Calculated properties

Ca<sub>3</sub>Au<sub>7</sub>Ge<sub>4</sub> in Imm2, no. 44
functional: r2SCAN
ΔE<sub>hull</sub>: 14 meV atom⁻¹
atomisation energy per atom: 3.79 eV atom⁻¹
density of states at the Fermi energy: 0.36 per eV per atom
γ<sub>band</sub>: 11.8 mJ/(mol K²)
density: 10.61 g/cm3
DFT+SOC formation energy: -0.539 eV atom⁻¹

HfMn<sub>2</sub>Ga<sub>5</sub> in I4/mmm, no. 139
functional: r2SCAN
ΔE<sub>hull</sub>: 7 meV atom⁻¹
atomisation energy per atom: 3.69 eV atom⁻¹
density of states at the Fermi energy: 0.32 per eV per atom
γ<sub>band</sub>: 6.08 mJ/(mol K²)
density: 8.66 g/cm3
DFT+SOC formation energy: -0.316 eV atom⁻¹